Calculated properties

According to r2SCAN+rVV10, averaged at 300 K, CdZnInOF5 (Pca21) has a mean hole mass of 1.69 mₑ.
According to r2SCAN+rVV10, without spin-orbit coupling, averaged at 300 K, over all directions, RaIn$_{2}$P$_{2}$ (P6$_{3}$/mmc, #194) has a mean hole mass of 0.121 mₑ.